DFT results

Zr4SiC2Sb (space group P-6m2) | r²SCAN | occupation n_4d per Zr atom: 3.0 | occupation n_3p per Si atom: 2.8 | Si 3p-band center vs. EF (occupied states): -2.56 eV | occupation n_2p per C atom: 3.3 | C 2p-band center vs. EF (occupied states): -3.32 eV | occupation n_5s per Sb atom: 1.6
BaIrCuAl5 (space group Imm2) | r²SCAN | B0: 73 GPa
Li3Y4AgSe2S6 (space group C2/m) | r²SCAN | computed minimum direct energy gap: 2.23 eV
BaCuUS4 (space group P2_1/m) | HSE06 | computed bandgap: 0.7 eV
(110) TlInF3 surface (space group C2/m), slab thickness = 8.4 Å | LDA | surface IP: 6.3 eV
La2RuAg (space group Amm2) | r²SCAN | average Bader volume per La atom: 24.5 Å3 | average Bader volume per Ru atom: 27.5 Å3 | average Bader volume per Ag atom: 28.9 Å3
La2PbI2 (space group R-3m), under biaxial strain of +1% in the (001) plane, other dimensions fixed | GW (G0W0@r²SCAN) | strong-absorption onset (α = 10 μm⁻¹): 1.042 eV | reflectance R at λ = 589 nm: 26.39 % | n at 589 nm: 2.491 | extinction coefficient k at 589 nm: 1.161 | n at 193 nm: 1.644 | extinction coefficient k at 193 nm: 1.653
Rb2Co(H2P2O7)2·2H2O (space group P-1) | r²SCAN+U | rms displacement of H along the a axis at 298 K: 0.183 Å | rms vibrational amplitude of H in the b direction at 298 K: 0.177 Å | u_rms of H along c at 298 K: 0.168 Å | rms displacement of P along the a axis at 298 K: 0.106 Å | rms vibrational amplitude of P in the b direction at 298 K: 0.120 Å | u_rms of P along c at 298 K: 0.107 Å
CsTa(PO4)2 (space group C2/m), conduction electrons | r²SCAN + spin-orbit coupling | thermoelectric power at 300 K and a carrier density of 1e+18 cm⁻³: -583 μV K⁻¹ | thermoelectric power at 300 K and a carrier density of 1e+19 cm⁻³: -385 μV K⁻¹ | thermoelectric power at 300 K and a carrier density of 1e+20 cm⁻³: -192 μV K⁻¹ | thermoelectric power at 300 K and a carrier density of 1e+21 cm⁻³: -70 μV K⁻¹
LaAu3Al2 (space group P6/mmm) | PET-MAD-S 1.6 (machine-learned potential) | B0: 92 GPa
RbB2NbO6 (space group R-3), on the lattice of KB2NbO6 | r²SCAN | softest optical mode frequency at q = 0 (negative if unstable): 96.40 cm⁻¹ | mean high-frequency relative permittivity: 3.490 | static refractive index n(0) averaged over directions: 1.868 | extraordinary minus ordinary refractive index: -0.295 [experiment: unstrained RbB2NbO6 (phase not stated): refractive index 1.802 (at 589 nm, greatest principal value)]
Fe3Pt4Ga (space group Pmmm) | r²SCAN | B0: 209 GPa